Calculated properties

| Compound | Space group | Theory | Remark | Result |
|---|---|---|---|---|
| NiBF5 | Pnma | r²SCAN+U+rVV10 | - | total magnetic moment 0.00 μB/formula unit |
| RuFeCoGa | F-43m | PBEsol+SOC | - | net moment per formula unit 4.26 μB |
| Au4Ga2Ge7 | Amm2 | r²SCAN | - | net moment per formula unit 0.00 μB |
| luzonite-type Ga3InP4 | - | HSE06 | - | total magnetic moment 0.00 μB per formula unit |
| Cs2Rb2Sn9 | Imm2 | PBE | - | net moment 0.00 μB/formula unit |
| ZnCa3O | Imma | r²SCAN | - | net magnetic moment 0.00 μB/formula unit |
| Pa2CeK3Te6 | C2/m | r²SCAN+rVV10 | - | magnetic moment 5.00 μB per formula unit |
| HfMn2TeO8 | Cmmm | PBEsol | another spin order may be lower | net magnetisation per formula unit 6.0 μB |
| RuS2O8 | C2/m | r²SCAN+rVV10 | - | net magnetic moment 0.00 μB/formula unit |
| Tl4Pd8PtNi3 | I4/mmm | r²SCAN | another spin order may be lower | net magnetic moment 2.82 μB per formula unit |
| Ni3CoFe | R3m | PBEsol | another spin order may be lower | magnetic moment 5.97 μB/formula unit |
| SnVSr2S6 | P-3m1 | HSE06 | another spin order may be lower | net magnetisation per formula unit 1.0 μB |